Calculations on monoclinic SrLa2RhO6 (P2_1/c) with r²SCAN yield an elastic constant (C44) of 49.0 GPa, an elastic constant (C55) of 35.1 GPa, an elastic constant (C66) of 70.4 GPa, an elastic constant (C15) of -0.2 GPa, an elastic constant (C25) of -21.3 GPa and an elastic constant (C35) of 11.5 GPa.

With r²SCAN, we obtain for a Ga–Ta defect pair (Ga_Sn–Ta_Sn) in rutile SnO2 (P4_2/mnm) a lowest energy found relative to the nearest pair (charge 0, 4.76 Å apart) of 0.24 eV.

With r²SCAN, we obtain for tetragonal Ti2Ga2Al (P4/m) a unscreened plasma energy of free electrons of 3.58 eV, a least unscreened plasma energy over polarisations of 3.00 eV, a lowest plasmon of 16.40 eV, a sunlight absorbed by an opaque piece of 46 %, a daylight through a 10 nm film of 24 % and a width of hyperbolic range of 0.00 eV.

Calculations on orthorhombic Nb3B4 (Immm) ((100) plane strained biaxially by +2%, remaining dimensions unchanged) with PET-OMat-S (machine-learned potential) yield an energy relative to the unstrained cell of 15.43 meV/atom and a mean in-plane stress, positive in tension of 11.22 GPa.

Calculations on tetragonal YNi2Ge2 (I4/mmm) with Meep, on r2SCAN yield a wire-grid extinction ratio at 248 nm of 34.9 dB and a wire-grid transmittance at 248 nm of 44 %.

With r2SCAN+rVV10, we obtain for SrCN2 (01-12) [R-3m] grown on GaAs (110) [F-43m] a work of separation of 0.863 J/m², a shortest distance across of 2.19 Å and an interface dipole of -2.79 eV.

With r²SCAN, we obtain for tetragonal Cu2Au2Sb (P4/mbm) a plasma frequency of 5.96 eV, a rms Fermi velocity of 8.57 ×10⁵ m/s, a resistivity times mean free path of 12.4 ×10⁻¹⁶ Ω m², a lowest plasma frequency of 5.43 eV, a highest plasma frequency of 6.21 eV and a resistivity times mean free path along best axis of 11.7 ×10⁻¹⁶ Ω m².

With r2SCAN with HSE06 band edges, we obtain for interstitial Ta in AgTaS3 (Cmcm) (in the growth that favours it most) (remark: further charges may be stable) a formation energy with Fermi level at valence band top (charge +3) of 3.39 eV and a formation energy with Fermi level at valence band top (charge +2) of 3.18 eV.

Calculations on cubic NiSnS (P2_13) with r²SCAN yield a field gradient Vzz (S) of -0.53 ×10²¹ V/m², a field gradient's asymmetry (S) of 0.00, a quadrupole coupling size (S) of 0.892 MHz and a highest NQR line (S) of 0.446 MHz.

With r2SCAN+U, we obtain for the (110) face of orthorhombic Y3WO7 (C222_1) (terminated by half a plane of O, with 2 O and Y beneath and, on the other side, terminated by half a plane of O, with 3 O beneath) a mean surface energy of 1.15 J/m², a filled surface states above valence top of 0.15 eV and a mean tensile surface stress averaged over directions of 1.6 N/m.

Calculations on rhombohedral As2Te3 with rev-vdW-DF2 yield a depth of a free layer's highest filled level below the vacuum's of 5.06 eV, a net moment of a free layer of 0 μB per nm², a calculated excess of a free layer's least direct gap over its band gap of 0.06 eV and a calculated excess of a free layer's band gap over the crystal's of 0.53 eV.

Calculations on a vanadium substitutional on Mg in hexagonal Na6MgS4 (P6_3mc) with r2SCAN with HSE06 band edges yield an emission width at 300 K (hole capture at charge 0) of 0.49 eV.

Calculations on cubic MgFe22B6 (Fm-3m) with r²SCAN yield a net moment of 1.90 μB per atom.

Calculations on monoclinic Ba6TeSe3S2 (C2/m) with r2SCAN+rVV10 yield a hole mass (along b) of 0.40 m_e, a hole mass (along c) of 0.71 m_e and a hole mass (normal to the bc plane) of 5.9 m_e.

Calculations on YRhAs (P-62m) with r²SCAN yield a states at the Fermi level of 0.65 per eV per atom.

With r²SCAN, we obtain for Hf6PdSb2 (P-62m) an energy of formation of -0.56 eV per atom.

With r²SCAN, we obtain for monoclinic Li2ZnGeO4 (Pc) an elastic constant (C11) of 158 GPa, an elastic constant (C12) of 55.3 GPa, an elastic constant (C13) of 53.2 GPa, an elastic constant (C22) of 167 GPa, an elastic constant (C23) of 69.3 GPa and an elastic constant (C33) of 139 GPa.

With r²SCAN, we obtain for monoclinic (NH4)2SO3·H2O (P2_1/c) a r2SCAN gap without the coupling of 5.27 eV.

With HSE, we obtain for tetragonal SrCuIn2Ge (I4mm) (keeping the SrAuIn2Ge lattice) (remark: without LO-TO splitting) a top optical phonon of 188 cm⁻¹.

Calculations on orthorhombic ScCrO4 (Fddd) with r2SCAN+U yield a nearest neighbours (Cr–O) of 1.69 Å and a nearest neighbours (Sc–O) of 2.14 Å.

Calculations on monoclinic K2ThPbSeS3 (Pm) with r²SCAN yield a static permittivity of 18.2.

Calculations on the (11-20) face of rhombohedral Mo2AlC (R3m) (6.0 Å thick layer) with HISS yield a work function of 3.82 eV.

Calculations on HfCoP (Pnma) with r2SCAN with spin–orbit coupling (remark: The undoped crystal's own electrons and holes change the coefficient by 10 μV/K or more up to 10²¹ per cm³ at 300 K, up to 10²¹ at 600 K and up to 10²¹ at 900 K, and the second set's often at heavier doping and lower temperature too. Those values, of which some even have their sign reversed, hang on the overlap, and on giving electrons and holes the same relaxation time. r2SCAN can close a real gap. HSE06 gives these bands no gap) yield a undoped conductivity over relaxation time (c, 300 K) of 14 ×10¹⁸ per Ω m s, a undoped conductivity over relaxation time (c, 600 K) of 23 ×10¹⁸ per Ω m s and a undoped conductivity over relaxation time (c, 900 K) of 32 ×10¹⁸ per Ω m s.

Calculations on orthorhombic FeCo5Ni12 (Cmmm) with r²SCAN yield a density of states within about 0.4 eV of the Fermi level of 0.873 states/eV per atom, a spin polarisation near the Fermi level of -69.70 % and a largest spin moment on one atom of 3.069 μB.

Calculations on rhombohedral CrSnSe3 (R-3) with r2SCAN+rVV10 yield a shear modulus of 18.3 GPa, a Young's modulus of 47.6 GPa, a Poisson ratio of 0.30, a density of 5.67 g/cm³, a hydrostatic bulk modulus of 31.9 GPa and a universal anisotropy index of 5.4.

Calculations on MgHg2Cd3S3Te3 (P31m) with GGA-PBEsol yield a transverse speed of sound in a polycrystal of 1.513 km/s and an elastic Debye temperature of 165.0 K.

With HSE06 with spin–orbit coupling, we obtain for electrons in PbO (Pnma) a Seebeck coefficient at 600 K (doping 1e+18 per cm³) of -550 μV/K, a Seebeck coefficient at 600 K (doping 1e+19 per cm³) of -354 μV/K, a Seebeck coefficient at 600 K (doping 1e+20 per cm³) of -176 μV/K and a Seebeck coefficient at 600 K (doping 1e+21 per cm³) of -49 μV/K.

With r2SCAN with spin–orbit coupling, we obtain for tetragonal La2CoCu (P4/mmm) a magnetic anisotropy constant of -0.19 MJ/m³ and a magnetic anisotropy energy of -0.11 meV per magnetic atom.

Calculations on a-Si:H (67 at.% Si and 33 at.% H, 2.074 g/cm3) with r2SCAN+rVV10 (remark: a learned potential made the glass) yield a pressure of 3.8 GPa.

With HSE, we obtain for MnFeGa2 (P4/mmm) a density of states within about 0.4 eV of the Fermi level of 0.275 states/eV per atom, a spin polarisation near the Fermi level of 0.89 % and a largest spin moment on one atom of 3.974 μB.

With r2SCAN+rVV10, we obtain for tetragonal BaPbCoGe2 (I4mm) a density of states within about 0.2 eV of the Fermi level of 0.511 states/eV per atom.

With r2SCAN+U, we obtain for orthorhombic Sr3Y2BiCu3FeO12 (Amm2) a field gradient Vzz (Bi) of -65.4 ×10²¹ V/m², a field gradient's asymmetry (Bi) of 0.01, a quadrupole coupling size (Bi) of 667 MHz, a highest NQR line (Bi) of 111 MHz, a field gradient Vzz (Fe) of 3.15 ×10²¹ V/m² and a field gradient's asymmetry (Fe) of 0.02.